DFT results

| Formula | Symmetry | Case | Theory | Remark | Calculated energy band gap [eV] | experiment |
|---|---|---|---|---|---|---|
| skutterudite Os₄CeP₁₂ | - | - | HSEsol | - | 0.14 | optical gap = 0.3 eV (filled skutterudite, optical) |
| Fe₅Co₃Ca₂Sr₆O₂₄ | No. 3 | - | r²SCAN+U | - | 0.00 | - |
| alpha-quartz SiO₂ | No. 154 | under +6.75% shear between [1-100] and [0001] | RS-DDH | - | 9.96 | unstrained SiO2 (quartz, P3121): band gap = 9.0 eV (approximate) |
| RbAsCl₄ | No. 5 | - | r2SCAN | - | 3.48 | - |
| Cd₃Pb₂S₃Te₂ | No. 160 | - | LDA | - | 0.00 | - |
| Er3Au3Sb4 | I-43d | - | HSE06 | 4f levels left out | 0.97 | - |
| VAgBr₆ | No. 148 | - | HSE06 | - | 0.85 | - |
| Fe3Mn2 | I4/mmm | - | WC | - | 0.00 | - |
| AgInO(SO4) | C2/c | - | r2SCAN | - | 2.17 | - |
| PbK₂GeBr₆ | No. 146 | at 6 GPa | DD-RSH-CAM | - | 3.82 | - |
| Bi₂Ba₅O₂ | No. 123 | - | r2SCAN | without spin-orbit coupling | 0.53 | - |
| ZrTeSe₄ | No. 12 | ε_biax = +1.5% in the (100) plane | GW (G0W0@r²SCAN) | - | 0.99 | - |
| C₁₀H₂₀N₂O₂ | No. 2 | - | HSE06 | - | 5.93 | - |
| PuCuTlSe₃ | No. 63 | - | r²SCAN+rVV10 | - | 0.23 | - |
| Ba₄PoSe₃ | No. 47 | - | HSE06 | - | 2.32 | - |
| SiS₂ | No. 12 | - | HSE06+D3(BJ) | - | 1.86 | - |